When neutral V_Ge in Hf3Ge (P42/n) (in the germanium-rich limit) is calculated with r²SCAN, the defect formation energy without geometry optimisation is 4.22 eV. When Mg2Mn(PO4)2 (P21/c) is calculated with r2SCAN+U, the maximum sphere-projected spin moment is 4.26 Bohr magnetons, the mean spin splitting ⟨ΔE_s⟩ of the filled bands (topmost 1 eV) is 0.006 eV, the average spin splitting in the lowest 1 eV of unoccupied states is 0.014 eV and the altermagnetic stabilisation energy, min E_other − min E_AM is 0.3 meV per magnetic atom. We ran r²SCAN on the La2PdAs2 (30-38) surface (P63/mmc) and found that its surface energy per unit area is 1.13 J m-2. We ran r2SCAN with HSE06 band edges on Ga_Ti in LiTiF5 (C2/c) (remark: further charges may be stable) and found that its unpaired electron count at charge 0 is 1 and its unpaired electron count at charge -1 is 0.00.